Calculated properties

| Formula | Theory | Remark | Seebeck coefficient α (T = 300 K) [μV/K] |
|---|---|---|---|
| amorphous Zr50Si31Ti19 | DFT (r2SCAN) | a learned potential made the glass; not converged | -0.3 |
| amorphous Ta-Al (50 at.% Al, balance Ta) | DFT (r2SCAN) | a learned potential made the glass; some cells are partly ordered; not converged | 0.2 |
| amorphous Zr0.68P0.18Cu0.14 | DFT (r2SCAN) | a learned potential made the glass; not converged | 1.4 |